Simulation summary

Q: What does r2SCAN meta-GGA give for trigonal MnFeGa (P3m1)?
A: The magnetic moment per atom is 1.99 μB per atom.

Task: estimate the r2SCAN meta-GGA result for gamma′-Ni3Al (Pm-3m).
Answer: magnetic moment per atom 0.23 μB per atom
In experiments on it, the saturation moment per atom is 0.0563 μB (magnetization measurement).

Task: estimate the r²SCAN+U result for monoclinic VPO4·2H2O (P2_1/c) (remark: the magnetic order is undecided).
Answer: magnetic moment per atom 0.17 μB per atom

Q: What does r2SCAN meta-GGA give for VNi9Zn2 (P4/mmm)?
A: The magnetic moment per atom is 0.20 μB per atom.

Task: estimate the r²SCAN+U result for Na12Co4(TeO4)(CO3)4(PO4)3 (P1) (remark: the magnetic order is undecided).
Answer: magnetic moment per atom 0.02 μB per atom

Task: estimate the DFT (PBE) result for cubic Y3Fe5O12 (Ia-3d).
Answer: magnetic moment per atom 0.25 μB per atom
In the lab, it shows a saturation moment per atom of 0.248 μB (garnet, magnetisation versus temperature).

Task: estimate the optB86b-vdW result for orthorhombic LiBiO2 (Fdd2).
Answer: magnetic moment per atom 0.00 μB per atom

Task: estimate the DFT-LDA result for NaSn2As2 (R-3m).
Answer: magnetic moment per atom 0.00 μB per atom

Task: estimate the DFT-LDA result for tetragonal Cd4FeOSe4 (I-4).
Answer: magnetic moment per atom 0.40 μB per atom

Task: estimate the r2SCAN meta-GGA result for cubic Cs3Re4O4(PO4)3 (P-43m).
Answer: magnetic moment per atom 0.08 μB per atom

Q: What does r²SCAN+rVV10 give for rhombohedral GeSb3Se6 (R3)?
A: The magnetic moment per atom is 0.00 μB per atom.

Task: estimate the SCAN+rVV10 result for cubic MnCu4In (F-43m).
Answer: magnetic moment per atom 0.70 μB per atom

Q: What does r2SCAN meta-GGA give for Sc5TaCo6 (Immm)?
A: The magnetic moment per atom is 0.22 μB per atom.

Task: estimate the r2SCAN meta-GGA result for Nb2O3F3 (R-3m).
Answer: magnetic moment per atom 0.00 μB per atom

Q: What does r2SCAN meta-GGA give for KPt3O6 (Cmmm)?
A: The magnetic moment per atom is 0.06 μB per atom.

Q: What does DFT (PBEsol) give for hexagonal ordered ScSe0.5S0.5 (P6_3/mmc)?
A: The magnetic moment per atom is 0.00 μB per atom.

Task: estimate the r2SCAN meta-GGA result for tetragonal Pm2YSi2 (P4/mbm) (remark: 4f moments left out; the magnetic order is undecided).
Answer: magnetic moment per atom 0.12 μB per atom

Q: What does r²SCAN+rVV10 give for hexagonal Li3Se4 (P-6m2)?
A: The magnetic moment per atom is 0.00 μB per atom.

Task: estimate the r²SCAN+U result for Bi12MnO20 (C2).
Answer: magnetic moment per atom 0.09 μB per atom

Q: What does r2SCAN meta-GGA give for rhombohedral Hf2Mn3Fe (R-3m) (+1.5% isotropic strain within the (10-10) plane)?
A: The magnetic moment per atom is 0.79 μB per atom.

Task: estimate the r²SCAN+U result for monoclinic Bi4Ti3O12 (Cc).
Answer: magnetic moment per atom 0.00 μB per atom

Q: What does r2SCAN meta-GGA give for orthorhombic W4NiOs5 (Amm2)?
A: The magnetic moment per atom is 0.00 μB per atom.

Task: estimate the r2SCAN meta-GGA result for orthorhombic Ti2ZnN (Cmcm).
Answer: magnetic moment per atom 0.00 μB per atom

Task: estimate the r²SCAN+U+rVV10 result for cubic K2NaVCl6 (Fm-3m).
Answer: magnetic moment per atom 0.00 μB per atom

Task: estimate the r2SCAN meta-GGA result for orthorhombic Ti2Co3Pt3 (Pmmm).
Answer: magnetic moment per atom 0.34 μB per atom

Task: estimate the r²SCAN+U+rVV10 result for NiMn2Cl6 (C2/m).
Answer: magnetic moment per atom 0.00 μB per atom

Task: estimate the r2SCAN meta-GGA result for tetragonal ScTiCo4Al2 (P4/mmm).
Answer: magnetic moment per atom 0.00 μB per atom

Q: What does r2SCAN meta-GGA give for PbLaPaO2 (I4mm)?
A: The magnetic moment per atom is 0.18 μB per atom.

Q: What does r²SCAN+rVV10 give for monoclinic Y3GeTaCl5 (P2_1/m) (remark: the magnetic order is undecided)?
A: The magnetic moment per atom is 0.01 μB per atom.

Task: estimate the r²SCAN+rVV10 result for hexagonal ZrPd2 (P6_222).
Answer: magnetic moment per atom 0.00 μB per atom

Task: estimate the r2SCAN meta-GGA result for tetragonal Y2MnPt4Al3 (P-4m2).
Answer: magnetic moment per atom 0.00 μB per atom

Q: What does r2SCAN meta-GGA give for orthorhombic Fe2Pt (Pnma)?
A: The magnetic moment per atom is 2.11 μB per atom.